crystal, space group, method, result
CdZnAsBr, "Pmma, No. 51", r2SCAN meta-GGA, magnetic moment per atom 0.00 μB/atom
Fe₅Zn₂B₂, "Cmce, No. 64", r2SCAN meta-GGA, ρ × λ (worst axis) 22.3 ×10⁻¹⁶ Ω m²; spin polarization of the current 63 %